Computed values

- MgCd₂ in Fmmm, no. 69: r2SCAN cell volume 253.4 Å³, number of formula units Z 4
- CaC₄S₄ in I4₁/amd, no. 141: SevenNet-0+D3(BJ) (machine-learned potential) cell volume (36 atoms) 789.3 Å³, volume per atom 21.93 Å³
- MgCu2ZnO4 in C2: PBEsol cell volume V (32 atoms) 347.8 Å³, volume per atom 10.87 Å³
- NbZnIn₂ in P4/mmm, no. 123: LDA unit cell volume 71.12 Å³, number of atoms in the cell 4, volume per atom 17.78 Å³
- stannite Cu₂HgSnSe₄ in I-42m, no. 121: r²SCAN+rVV10 unit-cell volume 388.5 Å³, number of formula units Z 2
- MgPb3S4 in R-3m: HSE06 cell volume (hexagonal axes, Z = 3) 582.3 Å³
- Hf₃SiC in Pm-3m, no. 221: HSE06 unit cell volume (Z = 1) 85.58 Å³
- YScAlN3 in Imm2: PBE cell volume V (12 atoms) 140.6 Å³